Simulation summary

1. Cu2As2O7 (C2/m): r²SCAN unit cell volume (22 atoms) 302.5 Å³
2. HfTi3Nb2N6 (P3m1): PBEsol volume of the unit cell (12 atoms) 120.8 Å³, volume per atom 10.07 Å³
3. K5NaSe3 (P-62m): PET-MAD-S 1.6+D3(BJ) (machine-learned potential) unit-cell volume (Z = 1) 307.5 Å³, volume per atom 34.16 Å³
4. tetragonal La4Ba2Sb3O2 (I4/mmm): r2SCAN+rVV10 unit-cell volume 665.9 Å³, number of atoms in the cell 22
5. delta′-NbN (P63/mmc): CHGNet 0.3.0 (machine-learned potential) cell volume V (4 atoms) 43.43 Å³, volume per atom 10.86 Å³
6. orthorhombic Cu3PtBa4 (Amm2): r²SCAN unit cell volume 509.1 Å³, number of atoms in the cell 16
7. orthorhombic Fe3B (Pnma): r²SCAN volume of the conventional unit cell (16 atoms) 159.0 Å³
8. tetragonal SnMgAg2Te4 (I-42m): r²SCAN conventional cell volume 538.6 Å³, number of formula units Z 2, volume per atom 33.66 Å³
9. cubic NiAu (Pm-3m): PBEsol volume of the unit cell 27.26 Å³, number of atoms in the cell 2
10. tetragonal TiZrC2 (P4/mmm): SevenNet-l3i5 (machine-learned potential) unit cell volume 47.17 Å³, number of formula units Z 1
11. tetragonal Sn2CoCr3 (P4mm): LDA (remark: doubtful) unit cell volume (6 atoms) 81.09 Å³, volume per atom 13.52 Å³
12. triclinic C12H7CuF5N (P-1): r2SCAN+rVV10 conventional cell volume (52 atoms) 540.8 Å³
13. orthorhombic CuNiCo (Fmm2): PET-OMat-S (machine-learned potential) unit cell volume 134.8 Å³, number of formula units Z 4
14. Ti3CrCuTe8 (R3m): SevenNet-l3i5 (machine-learned potential) cell volume (hexagonal axes) 1048 Å³, number of formula units Z 3
15. orthorhombic ZrHf2P (Cmcm): r²SCAN unit cell volume (16 atoms) 310.2 Å³, volume per atom 19.39 Å³
16. AgAlTe2 (I-42d): r²SCAN unit cell volume (16 atoms) 491.7 Å³, volume per atom 30.73 Å³
17. orthorhombic CeLaSe2S (Cmcm): r2SCAN+rVV10 unit-cell volume (Z = 4) 559.8 Å³
18. rhombohedral MoAs2Te2 (R3m): r2SCAN+rVV10 unit cell volume (hexagonal axes, 15 atoms) 383.6 Å³
19. cubic GaPtPdTi (F-43m): r²SCAN unit-cell volume 240.9 Å³, number of atoms in the cell 16
20. monoclinic PbK2Ge2Se4 (C2/m): HSE06 unit cell volume (18 atoms) 515.7 Å³
21. hexagonal Ir3Co2La (P6/mmm): PBE unit cell volume (6 atoms) 99.84 Å³
22. MgS (P3m1): PBE cell volume 369.9 Å³, number of atoms in the cell 16
23. monoclinic InMg2RbCl6 (P2_1/m): HSE06+D3 cell volume (20 atoms) 480.0 Å³
24. L12 Fe3Ga (Pm-3m): HSE06 cell volume 51.91 Å³, number of formula units Z 1, volume per atom 12.98 Å³
25. NiAgCuAl4 (Pm): EAM (force field) (remark: doubtful: it relaxed to a cell whose proportions differ from the given one's by over 8%) unit cell volume (14 atoms) 214.7 Å³
26. cubic CdCu4Hf (F-43m): r2SCAN-L unit cell volume 345.0 Å³, number of atoms in the cell 24
27. hexagonal Ge5C (P-62m): PET-MAD-S 1.6 (machine-learned potential) volume of the conventional unit cell 223.3 Å³, number of atoms in the cell 12
28. D019 Ir3W: r²SCAN cell volume V 116.2 Å³, number of formula units Z 2
29. orthorhombic CuThNaS3 (Cmcm): r²SCAN volume of the unit cell 544.9 Å³, number of formula units Z 4
30. tetragonal GaAlCu2S4 (I-4): MACE-MPA-0 (machine-learned potential) unit cell volume (16 atoms) 303.8 Å³
31. tetragonal Sn3CGe2 (I-4m2): PET-OMat-S (machine-learned potential) volume of the unit cell 299.4 Å³, number of atoms in the cell 12
32. rhombohedral InGaS2 (R-3m): MACE-MPA-0 (machine-learned potential) conventional cell volume (hexagonal axes) 260.3 Å³, number of formula units Z 3